crystal; space group; functional; result
TlAlF₄; No. 15; HSE06; "calculated lowest direct bandgap 5.60 eV; calculated E_gap with SO coupling 5.27 eV; calculated lowest direct bandgap including spin-orbit interaction 5.37 eV"
YInTeSe; No. 160; r²SCAN+rVV10; "calculated lowest direct bandgap 1.69 eV; calculated E_gap with SO coupling 0.52 eV"
Ti₂TaPo(PO₄)₆; No. 146; r²SCANh; "calculated lowest direct bandgap 1.09 eV; volumetric mass density 3.73 g/cm3"
FrAlS₂; No. 15; HSE06; "calculated lowest direct bandgap 4.34 eV; calculated E_gap with SO coupling 4.32 eV; calculated lowest direct bandgap including spin-orbit interaction 4.33 eV"